First-principles data

According to r2SCAN, La4MnGa12 [Im-3m] has an energy above the convex hull of 101 meV per atom, an E_coh of 3.68 eV/atom, a Fermi-level density of states of 0.40 per eV per atom, a bare linear specific-heat coefficient γb of 16.1 mJ/(mol K²) and a density of 6.74 g/cm³.

At the r2SCAN level, Rh3Ir2 [P21/m] shows an energy above the convex hull of 3 meV per atom, an E_coh of 6.14 eV/atom, a Fermi-level density of states of 1.10 per eV per atom, a bare linear specific-heat coefficient γb of 13.00 mJ/(mol K²), a density of 16.56 g/cm³ and a formation energy with SOC of -0.033 eV/atom.